Simulation summary

Calculations on TaWC (#156) with PBEsol yield a unit-cell volume of 38.80 Å³, a number of atoms in the cell of 3 and a volume per atom of 12.93 Å³.

Calculations on wurtzite zinc sulfide with PBEsol yield a unit-cell volume of 77.00 Å³ and a number of atoms in the cell of 4.

With HSE06, we obtain for RhAuAg$_4$ (#47) a unit-cell volume (Z = 1) of 102.4 Å³.

With PBEsol+D3, we obtain for antiperovskite Ba$_3$SnO (#221) a unit-cell volume of 155.9 Å³, a number of atoms in the cell of 5 and a volume per atom of 31.19 Å³.

Calculations on Co$_3$Ni$_2$Ir (#38) with r²SCAN yield a unit-cell volume (Z = 2) of 136.7 Å³.

With SCAN, we obtain for Heusler TaRu$_2$Al (#225) a unit-cell volume (16 atoms) of 229.2 Å³ and a volume per atom of 14.32 Å³.

Calculations on AgAuRu$_2$Se$_5$ (#160) with r²SCAN+rVV10 yield a unit-cell volume (hexagonal axes, Z = 3) of 568.1 Å³.

With r²SCAN, we obtain for NaMgTlF4 (I4mm) a unit-cell volume (14 atoms) of 211.2 Å³.

With PBEsol, we obtain for TiCo$_2$Al$_3$ (#123) a unit-cell volume of 76.38 Å³ and a number of formula units Z of 1.

With r²SCAN, we obtain for LaLu3O4F4 (Imm2) a unit-cell volume (Z = 2) of 328.2 Å³.

Calculations on ordered Cd$_{0.2}$Zn$_{0.8}$Te (#160) with Stillinger-Weber (force field) yield a unit-cell volume (hexagonal axes, 30 atoms) of 882.9 Å³.

Calculations on ordered Sr$_{0.5}$Ca$_{0.5}$S$_2$ (#13) with SOGGA yield a unit-cell volume of 282.5 Å³ and a number of atoms in the cell of 12.

Calculations on SnGe$_2$STe$_2$ (#8) with MACE-MPA-0 (machine-learned potential) yield a unit-cell volume of 335.5 Å³, a number of atoms in the cell of 12 and a volume per atom of 27.96 Å³.

Calculations on Co (Fm-3m) with WC yield a unit-cell volume of 41.80 Å³ and a number of atoms in the cell of 4.

With r²SCAN, we obtain for Hf$_2$TiVO$_8$ (#47) a unit-cell volume of 271.2 Å³ and a number of atoms in the cell of 24.

Calculations on K$_2$Li$_4$BiAs (#25) with MACE-MPA-0+D3(BJ) (machine-learned potential) yield a unit-cell volume (Z = 1) of 196.6 Å³ and a volume per atom of 24.58 Å³.

Calculations on LaNi$_3$B$_2$ (#191) with r²SCAN yield a unit-cell volume of 70.44 Å³ and a number of formula units Z of 1.

Calculations on Cd$_2$HgZnSTe$_3$ (#38) with HSE06 yield a unit-cell volume of 498.4 Å³ and a number of formula units Z of 2.

Calculations on RaBeSiS$_4$ (#23) with r²SCAN yield a unit-cell volume (Z = 2) of 350.6 Å³.

Calculations on WNi$_3$ (#194) with r²SCAN+rVV10 yield a unit-cell volume of 92.15 Å³ and a number of formula units Z of 2.

Calculations on ZnSe (zinc selenide) with PET-OMat-S (machine-learned potential) yield a unit-cell volume (Z = 4) of 189.1 Å³ and a volume per atom of 23.64 Å³.

Calculations on CuFe$_2$TiS$_4$ (#112) with r²SCAN yield a unit-cell volume of 323.7 Å³ and a number of formula units Z of 2.

Calculations on ZrNi2Cu5Al5 (Imm2) with PBE yield a unit-cell volume (Z = 2) of 356.2 Å³.

Calculations on CoFe$_2$Te$_3$ (#44) with r²SCAN yield a unit-cell volume (Z = 2) of 330.8 Å³.